1. single-layer WS2/a-TaO1.82N0.45 interface: DFT-r2SCAN (remark: a learned potential made the glass; this method failed its lab check) density of the dielectric 7.367 g/cm3, optical dielectric constant of the insulator 4.704
2. monoclinic Mg-Zn-Ga compound MgZn2Ga8 in C2/m: DFT-r2SCAN absolute value of eQV_zz/h at the zinc nucleus 4.53 MHz, maximum zinc nuclear quadrupole resonance (NQR) frequency 1.35 MHz
3. rhombohedral Sn2LaTaO6 (tin lanthanum tantalum oxide) in R-3: DFT-PBEsol incompressibility 79 GPa
4. cubic magnesium gallium selenide (MgGa2Se4) in Fd-3m: DFT-PBEsol E_f -0.65 eV atom⁻¹